crystal & symmetry & functional & result \\
\hline
cubic Na$_{6}$O(AsO$_{4}$)Br & F$\bar{4}$3m & r²SCAN & unit cell volume (52 atoms) 868.4 Å³ \\
LiAgCl2 & P4/mmm & PBEsol & unit cell volume 76.14 Å³; number of formula units Z 1; volume per atom 19.04 Å³ \\
SrCaO2 & I41/amd & r²SCAN & unit cell volume 249.9 Å³; number of formula units Z 4; volume per atom 15.62 Å³ \\
rhombohedral Ga$_3$B$_2$P$_3$Sb$_2$ & No. 160 & PBEsol & unit cell volume (hexagonal axes, 30 atoms) 577.0 Å³ \\